Simulation summary

Formula & Symmetry & Case & Method & Remark & Result & measured \\
\hline
cubic NpN & Fm-3m & - & r2SCAN & - & E_form -1.6 eV per atom & formation enthalpy = -305 kJ/mol (298.15 K, assessed value, from vaporisation data near 2000 K, vapour pressure measurements) \\
trigonal ZnCuNaF6 & P-31c & - & r2SCAN & - & computed energy band gap 1.9 eV & - \\
tetragonal AgZn2BaGe & I4mm & - & PBEsol & without LO-TO splitting & maximum zone-center phonon frequency (no LO-TO splitting) 180 cm⁻¹ & - \\
orthorhombic ZnK2Si2O6 & C222_1 & - & r2SCAN & signs depend on the cell's orientation & piezoelectric coefficient d14 -6.3 pC/N; piezoelectric coefficient d25 -4.3 pC/N; piezoelectric coefficient d36 -6.5 pC/N & - \\
orthorhombic SnSe2 & Ibam & - & HSE06 & - & computed minimum direct energy gap 2.44 eV; bandgap calculated with spin–orbit coupling (SOC) 2.01 eV; computed lowest direct energy gap with spin–orbit effects 2.31 eV & SnSe2 (CdI2 type (C6), P-3m1): smallest direct gap = 1.62 eV (direct transition, optical absorption), band gap = 1.0 eV (indirect) \\
triclinic FeGe4P4 & P1 & - & r2SCAN & signs depend on the cell's orientation & piezoelectric coefficient d11 1.6 pC/N; piezoelectric coefficient d12 0.1 pC/N; piezoelectric coefficient d13 -0.7 pC/N; piezoelectric coefficient d14 0.5 pC/N; piezoelectric coefficient d15 0.3 pC/N; piezoelectric coefficient d16 -0.4 pC/N & - \\
trigonal Ga2Zn2YNa & P-3m1 & - & r2SCAN & - & computed energy band gap 0.0 eV & - \\
MgZnIn2 & R-3m & - & r2SCAN & - & main component V_zz of the EFG tensor at Mg -0.58 ×10²¹ V/m²; asymmetry parameter η of the Mg EFG tensor 0.00; abs(C_Q) for Mg 2.77 MHz; highest Mg NQR frequency 0.831 MHz; main component V_zz of the EFG tensor at Zn -3.92 ×10²¹ V/m²; asymmetry parameter η of the Zn EFG tensor 0.00 & - \\
tetragonal AlGa3Cu4Sc2 & P-4m2 & - & r2SCAN & - & computed energy band gap 0.0 eV & - \\
cubic RhFeCrGe & F-43m & - & MACE-MPA-0 (machine-learned potential) & - & E_form -0.1 eV per atom & - \\
Na2MnCl5 & Cmcm & - & r²SCAN+U+rVV10 & - & E_hull 36 meV atom⁻¹; crystallographic density D_x 2.26 g/cm³ & - \\
KCrP2SeS6 & C2 & - & r²SCAN+rVV10 & - & electron effective mass 4.60 m₀ & - \\
rhombohedral Bi2Au7 & R-3m & - & r2SCAN & - & ε_1 at 633 nm -8.3; imaginary dielectric function ε_2(633 nm) 23 & - \\
W2ReB2C2 & P63mc & - & r2SCAN & - & TD-DFT reflectivity R at λ = 58.4 nm 44.9 %; TD-DFT reflectivity R at λ = 30.4 nm 0.63 %; inverse absorption coefficient α⁻¹ at 58.4 nm from time-dependent density functional theory 5.0 nm; inverse absorption coefficient α⁻¹ at 30.4 nm from time-dependent density functional theory 22.1 nm & - \\
orthorhombic Al2InMgBa & Imm2 & (0 0 1) slab, half a plane of Ba termination above In & r2SCAN & - & work function φ 2.6 eV & - \\
rhombohedral GeBi2Te4 & R-3m & Ti_Bi, 1 out of 8 & HSE06 & - & computed HOMO-LUMO gap 1.017 eV; net magnetic moment of the simulation cell (spin only) 1 μB; largest atomic spin magnetic moment 0.937 μB & - \\
monoclinic V2CdO6 & C2/m & - & r2SCAN & - & highest phonon frequency ω_max 1036 cm⁻¹; frequency of the highest longitudinal optical (LO) mode at the Γ point 1036 cm⁻¹; average phonon frequency 391 cm⁻¹; θ_D (from mean phonon frequency) 751 K; largest phonon band gap 37 cm⁻¹; phonon zero-point energy E_ZP 72.8 meV atom⁻¹ & - \\
tetragonal VFeLi2O4 & I-4m2 & - & r²SCAN+U & - & shear modulus μ 91 GPa; elastic modulus 224 GPa & - \\
Ca6As3P & P21/c & - & r²SCAN+rVV10 & - & Ca–P nearest-neighbor distance 2.76 Å; Ca–As nearest-neighbor distance 2.83 Å & - \\
α-Mg3Sb2(0001)/cubic GaP(111)B junction & - & - & r²SCAN+rVV10 & - & work of separation 1.49 J/m2; closest atomic contact across the interface 2.50 Å; interface dipole Δ -1.77 eV & - \\
trigonal SmH3 & - & p-type carriers & HSE06 & - & maximum PF/τ at 300 K 2.4 ×10¹⁰ W/(m K² s); maximum PF/τ at 600 K 6.8 ×10¹⁰ W/(m K² s); maximum PF/τ at 900 K 12 ×10¹⁰ W/(m K² s) & - \\
tetragonal RhFe4Zr5 & P4/mmm & - & r2SCAN & - & DOS at the Fermi level 0.73 per eV per atom & - \\
YPt2GeSi & P4/nmm & - & r2SCAN & - & width of the hyperbolic region 0.00 eV; absorptive part ε_2 of the interband dielectric function averaged from 800 to 2500 nm 23 & - \\
Pnma Ca2SiO4(100) on R-3m TlErS2(0001) & - & - & r²SCAN+rVV10 with HSE06 band edges & 4f levels left out & valence band lineup (Ca2SiO4 measured from TlErS2) -2.54 eV; conduction band lineup (Ca2SiO4 measured from TlErS2) 1.58 eV & - \\